Calculated properties

InAgMgSeS2 (Cm, no. 8) by PET-OMat-S (machine-learned potential) => unit cell volume 308.8 Å³, number of atoms in the cell 12, volume per atom 25.73 Å³
Co2TlF6 (Imma, no. 74) by r2SCAN+U => cell volume V 544.3 Å³, number of atoms in the cell 36, volume per atom 15.12 Å³
ReAl (Pm-3m) by r2SCAN => volume of the conventional unit cell (Z = 1) 28.12 Å³, volume per atom 14.06 Å³
Cd2MgSe2Te (Imm2, no. 44) by PBEsol => unit cell volume 354.1 Å³, number of formula units Z 2
sodium bismuth sulfide (Pmmn, no. 59) by PET-MAD-S 1.6+D3(BJ) (machine-learned potential) => unit cell volume (Z = 2) 186.1 Å³, volume per atom 23.26 Å³
AlB2-type NbB2 (P6/mmm) by WC => cell volume V 27.36 Å³, number of atoms in the cell 3
AgHfPO5 (C2/c) by HISS => unit cell volume 420.5 Å³, number of formula units Z 4, volume per atom 13.14 Å³
PtNi (P-6m2, no. 187) by PBEsol => cell volume (Z = 1) 26.11 Å³
Al2Mg2S5 (P-3m1, no. 164) by r2SCAN+rVV10 => unit cell volume (Z = 1) 178.7 Å³
CsSbH (C2/m, no. 12) by r2SCAN => unit cell volume (12 atoms) 425.4 Å³, volume per atom 35.45 Å³
RuMnTa2 (P4/mmm, no. 123) by r2SCAN => unit-cell volume 59.52 Å³, number of formula units Z 1
cesium iodate (R3m, no. 160) by HSE06 => volume of the conventional unit cell (hexagonal axes, Z = 3) 317.7 Å³, volume per atom 21.18 Å³
In2Ru2LaB (P4/mmm, no. 123) by PET-OMat-S (machine-learned potential) => cell volume V (6 atoms) 113.8 Å³
Ga2AgGe (P4/mmm, no. 123) by PET-OMAD-S (machine-learned potential) => unit cell volume 70.28 Å³, number of atoms in the cell 4
ScNa2Te2F (Cmmm, no. 65) by PW91 => cell volume V (Z = 2) 309.6 Å³
Rh3Sc (Pm-3m, no. 221) by r2SCAN+SOC => cell volume V (Z = 1) 59.45 Å³, volume per atom 14.86 Å³
Zr2HfO (C2, no. 5) by SG4 => unit cell volume 275.5 Å³, number of atoms in the cell 16, volume per atom 17.22 Å³
ZnAs (Imm2) by r2SCAN => unit cell volume (Z = 2) 81.40 Å³
La8As3TeSe4 (R-3m, no. 166) by r2SCAN+rVV10 => unit cell volume (hexagonal axes) 1408 Å³, number of formula units Z 3
Al4Ga2Sb5P (P3m1, no. 156) by MS1 => cell volume V 334.6 Å³, number of atoms in the cell 12
MoK2Br5Cl (C2, no. 5) by r2SCAN+U+rVV10 => volume of the unit cell 541.6 Å³, number of atoms in the cell 18
In2Ni3 (R-3m, no. 166) by PET-OMAD-S (machine-learned potential) => cell volume V (hexagonal axes, 30 atoms) 446.3 Å³, volume per atom 14.88 Å³
Ca3AsP (Pm-3m) by PBEsol => unit cell volume 152.9 Å³, number of atoms in the cell 5
TaHf2B6 (P6/mmm, no. 191) by PBE => cell volume (Z = 1) 87.12 Å³